First-principles data

[DFT-r2SCAN] PtZnIn2 (space group No. 63): density = 10.24 g/cm³, energy above competing phases = 130 meV/atom, cohesive energy = 3.32 eV/atom, states at Fermi level = 0.30 per eV per atom
[HSE06@PBE] MgSn3O4 (space group No. 107): computed smallest direct gap = 2.551 eV
[DFT-r2SCAN] Ca2Rh (space group No. 225): net magnetic moment = 0.00 μB/atom
[DFT-r2SCAN] GdLuCu2Ge2 (space group No. 31): density = 9.02 g/cm³, energy above competing phases = 12 meV/atom, cohesive energy = 4.68 eV/atom, states at Fermi level = 0.13 per eV per atom
[DFT-r2SCAN] Sr2(TeO3)Br2 (space group No. 1): volume = 25.3 Å³/atom
[PBEsol, for the best-conducting or the mean polarisation] ordered SrCd0.5Zn1.5 (space group No. 187), wavelength: 555, thickness: 10: energy of the lowest plasmon for the best-conducting or the mean polarisation = 10.22 eV
[rev-vdW-DF2] ordered ThSe0.5S1.5 (space group No. 11): volume = 22.9 Å³/atom
[r²SCAN+rVV10] Li2SnSiS4 (space group No. 121): mean electron effective mass = 0.41 m_e